{"formula": "tetragonal PaRbS3", "sg": "I4/mcm", "xc": "DFT-r2SCAN", "total magnetic moment per formula unit [μB]": 0.00}
{"formula": "orthorhombic GaMnBiO5", "sg": "Pbam", "xc": "r2SCAN+U", "net magnetisation [μB per formula unit]": 0.00}
{"formula": "tetragonal Zn2Rh9Fe", "sg": "P4/mmm", "xc": "DFT-r2SCAN", "net magnetisation [μB per formula unit]": 4.84}
{"formula": "SrCa3Ni4(SO4)8", "sg": "C2", "xc": "HSEsol", "remark": "the magnetic order is undecided", "magnetic moment [μB/formula unit]": 0.00}
{"formula": "orthorhombic SnGa2La6", "sg": "Immm", "xc": "DFT-r2SCAN", "net magnetic moment [μB/formula unit]": 0.62}
{"formula": "tetragonal SnSe", "sg": "P41212", "xc": "r2SCAN+rVV10", "total magnetic moment [μB per formula unit]": 0.00}
{"formula": "orthorhombic Sr5O3", "sg": "Pmmn", "xc": "DFT-r2SCAN", "remark": "the magnetic order is undecided", "total magnetic moment [μB/formula unit]": 0.05}
{"formula": "BaLu2O4", "sg": "P2/c", "xc": "DFT-r2SCAN", "total magnetic moment [μB/formula unit]": 0.00}
{"formula": "orthorhombic NbAgRb2S4", "sg": "Fddd", "xc": "r2SCAN+rVV10", "net moment per formula unit [μB]": 0.00}
{"formula": "thiospinel Ni2CoS4", "sg": "Fd-3m", "xc": "DFT-r2SCAN", "net magnetic moment per f.u. [μB]": 0.73}
{"formula": "CoNiZn2", "sg": "P4/mmm", "xc": "DFT-PBEsol", "remark": "other calculations of this phase find no net moment", "magnetic moment [μB/formula unit]": 0.95}
{"formula": "MnSiO3", "sg": "C2/c", "xc": "DFT-HSE06", "total magnetic moment per formula unit [μB]": 0.00}
{"formula": "triclinic Mo2Sr5N7", "sg": "P-1", "xc": "DFT-r2SCAN", "magnetic moment [μB per formula unit]": 0.00}
{"formula": "hexagonal Co3RhV2", "sg": "P63/mmc", "xc": "DFT-PBE", "magnetic moment [μB per formula unit]": 0.00}
{"formula": "cubic BiHgEu2", "sg": "Fm-3m", "xc": "DFT (LDA)", "remark": "another spin order may be lower", "total spin moment [μB per formula unit]": 14.76}
{"formula": "hexagonal Sn3RhRu2U3", "sg": "P-6", "xc": "DFT-PBEsol", "remark": "another spin order may be lower", "magnetic moment [μB per formula unit]": 4.77}
{"formula": "ZrTiZn4", "sg": "F-43m", "xc": "DFT-r2SCAN", "net magnetic moment [μB/formula unit]": 2.5}
{"formula": "tetragonal Pt2CoSc", "sg": "P4/mmm", "xc": "DFT-r2SCAN", "remark": "other calculations of this phase find no net moment", "total spin moment per formula unit [μB]": 1.71}
{"formula": "monoclinic MgP4", "sg": "C2/c", "xc": "r2SCAN+rVV10", "magnetic moment per formula unit [μB]": 0.00}
{"formula": "rhombohedral CuErO2", "sg": "R-3m", "xc": "r2SCAN+U", "remark": "4f moments left out", "net magnetisation [μB per formula unit]": 0.00}
{"formula": "orthorhombic GaNdO3", "xc": "DFT-r2SCAN", "remark": "4f moments left out", "net moment [μB/formula unit]": 0.00}
{"formula": "Hf2CrN3", "sg": "I4/mmm", "xc": "r2SCAN+rVV10", "remark": "another spin order may be lower", "total spin moment [μB/formula unit]": 2.89}
{"formula": "skutterudite Pt4BaGe12", "xc": "DFT-PBE", "net moment per formula unit [μB]": 0.00}
{"formula": "hexagonal Ni5Pr", "sg": "P6/mmm", "xc": "r2SCAN+D4", "remark": "4f moments left out", "magnetic moment [μB per formula unit]": 1.83}
{"formula": "orthorhombic CrSI", "sg": "Pmmn", "xc": "DFT-HSE06", "magnetic moment per formula unit [μB]": 3.0}
{"formula": "monoclinic PuScTl2Se4", "sg": "P2/m", "xc": "r2SCAN+rVV10", "total spin moment per formula unit [μB]": 0.00}
{"formula": "orthorhombic Hg2Mn2MgTe5", "sg": "Imm2", "xc": "DFT-r2SCAN", "remark": "another spin order may be lower", "total spin moment [μB/formula unit]": 10.0}
{"formula": "trigonal OsScBiO6", "sg": "P-31c", "xc": "DFT-r2SCAN", "total spin moment [μB/formula unit]": 2.00}
{"formula": "Ba3NiRu2O9", "sg": "P63/mmc", "xc": "r2SCAN+U", "net magnetisation [μB per formula unit]": 0.00}
{"formula": "orthorhombic FeMg3O4", "sg": "Fmmm", "xc": "r2SCAN+U", "net moment per formula unit [μB]": 0.00}
{"formula": "cubic WV", "sg": "Pm-3m", "xc": "DFT-r2SCAN", "net magnetic moment [μB/formula unit]": 0.00}
{"formula": "orthorhombic Bi6In2Sr5", "sg": "Pbam", "xc": "DFT-r2SCAN", "magnetic moment [μB per formula unit]": 0.00}